When BeAl$_2$SiO$_6$ (Pna2$_1$, No. 33) is calculated with DFT-r2SCAN, the ΔE$_f$ is -3.12 eV atom⁻¹.